First-principles data

Ag<sub>2</sub>SnGeS<sub>4</sub> in Pmn2<sub>1</sub>, #31, germanium on the tin site
functional: r2SCAN with HSE06 band edges
E<sub>ZPL</sub> (hole capture, initial charge -2): 1.45 eV
relaxation energy for hole capture in charge state -2: 0.69 eV
avg. phonon energy (h⁺ capture at q = -2): 16 meV
lower bound on the electron–phonon coupling strength (Huang–Rhys S) for hole capture at defect charge -2: 43.9
crossing-point barrier for nonradiative multiphonon hole capture by the center in charge state -2: 0.21 eV
peak photon energy emitted if hole capture by the -2 charge state is radiative: 0.76 eV

Cu<sub>3</sub>Ag<sub>2</sub>Sn in Amm2, #38, uniaxial strain ε = +2.4% along [100]
functional: r2SCAN meta-GGA
volume: 15.3 Å^3/atom